At the r²SCAN with HSE06 band edges level, Sn_In in CuZn3InS5 (No. 1) (site 1a at 1.0 0.6 0.2) shows a unpaired electrons (charge +1) of 0.00, a unpaired electrons (charge 0) of 1 and a unpaired electrons (charge -1) of 0.00.
At the r²SCAN with HSE06 band edges level, P vacancy in Ca4AsPO (I4mm) (remark: further charges may be stable) shows a unpaired electrons (charge +3) of 0.00, a unpaired electrons (charge +2) of 1 and a unpaired electrons (charge +1) of 0.00.
According to r²SCAN+rVV10 with HSE06 band edges, Sn on Mg's site in Cu2MgSnTe4 (I-42m) (remark: further charges may be stable) has a unpaired electrons (charge +2) of 0.00, a unpaired electrons (charge +1) of 1 and a unpaired electrons (charge 0) of 0.00.
According to r²SCAN+rVV10 with HSE06 band edges, N_Se in Ag2SnSe2S (No. 36) (remark: further charges may be stable) has a unpaired electrons (charge 0) of 1 and a unpaired electrons (charge -1) of 0.00.
At the r²SCAN with HSE06 band edges level, O_i in Rb2In2(Te4O10)(TeO3)2 (No. 2) (remark: further charges may be stable) shows a unpaired electrons (charge +2) of 2, a unpaired electrons (charge 0) of 0.00, a unpaired electrons (charge -1) of 1 and a unpaired electrons (charge -2) of 0.00.
At the r²SCAN+rVV10 with HSE06 band edges level, Ni_Hg in cinnabar (mercury sulfide) (No. 154) shows a unpaired electrons (charge +3) of 1, a unpaired electrons (charge +2) of 0.00, a unpaired electrons (charge +1) of 1, a unpaired electrons (charge 0) of 2 and a unpaired electrons (charge -1) of 1.
According to r²SCAN with HSE06 band edges, V_N in Ba2Si5N8 (No. 31) (site 2a at 0 0.8 0.84) has a unpaired electrons (charge +2) of 1, a unpaired electrons (charge +1) of 0.00, a unpaired electrons (charge 0) of 1 and a unpaired electrons (charge -1) of 0.00.
At the r²SCAN with HSE06 band edges level, Ag_Mg in Ag2MgSiS4 (No. 82) (remark: further charges may be stable) shows a unpaired electrons (charge 0) of 1 and a unpaired electrons (charge -1) of 0.00.
At the r²SCAN with HSE06 band edges level, Nb_Mo in NdMoO4Br (No. 2) (site 2i at 0.27 0.59 0.63) (remark: further charges may be stable) shows a unpaired electrons (charge 0) of 1 and a unpaired electrons (charge -1) of 0.00.
At the r²SCAN with HSE06 band edges level, F on O's site in ZnV2O6 (Pbcn) (site 8d at 0.25 0.36 0.4) (remark: further charges may be stable) shows a unpaired electrons (charge +1) of 0.00 and a unpaired electrons (charge 0) of 1.
According to r²SCAN with HSE06 band edges, Li_Ca in rock-salt calcium sulfide (No. 225) (remark: further charges may be stable) has a unpaired electrons (charge 0) of 1 and a unpaired electrons (charge -1) of 0.00.
At the r²SCAN with HSE06 band edges level, interstitial O in PbB4O7 (Pmn21) shows a unpaired electrons (charge +2) of 0.00, a unpaired electrons (charge +1) of 1, a unpaired electrons (charge 0) of 0.00 and a unpaired electrons (charge -2) of 0.00.
At the r²SCAN with HSE06 band edges level, Si_S in Ga2SiS (No. 122) shows a unpaired electrons (charge 0) of 0.00, a unpaired electrons (charge -1) of 1 and a unpaired electrons (charge -2) of 0.00.
According to r²SCAN with HSE06 band edges, Al on Ge's site in CdGeN2 (Pna21) (remark: further charges may be stable) has a unpaired electrons (charge 0) of 1 and a unpaired electrons (charge -1) of 0.00.
At the r²SCAN+rVV10 with HSE06 band edges level, Mn_Al in Ag2Al2Te3Se (No. 5) (remark: further charges may be stable) shows a unpaired electrons (charge 0) of 4 and a unpaired electrons (charge -1) of 5.
According to r²SCAN with HSE06 band edges, V_P in In2O(PO4) (No. 2) has a unpaired electrons (charge +2) of 1, a unpaired electrons (charge +1) of 0.00, a unpaired electrons (charge 0) of 1, a unpaired electrons (charge -1) of 0.00 and a unpaired electrons (charge -3) of 0.00.
According to r²SCAN+rVV10 with HSE06 band edges, Ga_Cu in La2CuGaSe5 (No. 36) (remark: further charges may be stable) has a unpaired electrons (charge +2) of 0.00, a unpaired electrons (charge +1) of 1 and a unpaired electrons (charge 0) of 0.00.
According to r²SCAN with HSE06 band edges, C_O in 2H-copper aluminum oxide (No. 194) has a unpaired electrons (charge 0) of 2, a unpaired electrons (charge -1) of 1 and a unpaired electrons (charge -2) of 0.00.
According to r²SCAN with HSE06 band edges, Li_Sr in Sr3ZnPtO6 (No. 167) (remark: further charges may be stable) has a unpaired electrons (charge 0) of 1 and a unpaired electrons (charge -1) of 0.00.
According to r²SCAN+rVV10 with HSE06 band edges, Co on Cu's site in Cu2CdGeTe3S (Cm) (remark: further charges may be stable) has a unpaired electrons (charge +1) of 3 and a unpaired electrons (charge 0) of 2.
At the r²SCAN+rVV10 with HSE06 band edges level, interstitial Ba in BaAl2Te4 (P4/nbm) (remark: further charges may be stable) shows a unpaired electrons (charge +2) of 0.00 and a unpaired electrons (charge +1) of 1.
According to r²SCAN+rVV10 with HSE06 band edges, Sb_Se in HfSe3 (hafnium triselenide) (No. 11) (site 2e at 0.61 0.25 0.83) has a unpaired electrons (charge +2) of 1, a unpaired electrons (charge +1) of 0.00, a unpaired electrons (charge 0) of 1 and a unpaired electrons (charge -1) of 0.00.
At the r²SCAN with HSE06 band edges level, interstitial O in CaMgP2O7 (P-1) shows a unpaired electrons (charge +2) of 0.00, a unpaired electrons (charge +1) of 1, a unpaired electrons (charge 0) of 0.00, a unpaired electrons (charge -1) of 1 and a unpaired electrons (charge -2) of 0.00.
According to r²SCAN with HSE06 band edges, Ni on Bi's site in Ba2Bi2O5 (P21/c) has a unpaired electrons (charge +3) of 0.00, a unpaired electrons (charge +1) of 2, a unpaired electrons (charge 0) of 3, a unpaired electrons (charge -1) of 2 and a unpaired electrons (charge -2) of 1.